DFT results

* Chevrel-phase Mo6YSe8: DFT-r2SCAN net magnetic moment 0.00 μB per formula unit
* monoclinic AlLuLa2O6 in #12: DFT-HSE06 net magnetic moment 0.00 μB per formula unit
* cubic BeTe in #225: DFT-HSE06 magnetic moment per formula unit 0.00 μB
* tetragonal Cd5FeY in #123: HSE12 (remark: not the ground state) net magnetisation 0.00 μB per formula unit
* cubic SnCo7 in #225: vdW-DF-cx (remark: another spin order may be lower) total spin moment 9.68 μB per formula unit
* tetragonal Al2Rh3V in #123: DFT-r2SCAN total spin moment 0.00 μB per formula unit
* tetragonal HgTl2I4 in #82: DFT-PBE net magnetic moment 0.00 μB/formula unit
* monoclinic H4MnO2Cl2 in #12: DFT (LDA) (remark: not the ground state) total spin moment per formula unit 5.00 μB
* hexagonal Cd3Ca2GeP2 in #194: DFT-r2SCAN magnetic moment 0.00 μB per formula unit
* BaPd2In3 in P6/mmm: DFT-r2SCAN net magnetic moment 0.00 μB/formula unit
* triclinic PbC6ClF in #2: r2SCAN+rVV10 magnetic moment per formula unit 0.00 μB
* K2PtAs2 in Cmcm: DFT-r2SCAN total magnetic moment per formula unit 0.00 Bohr magnetons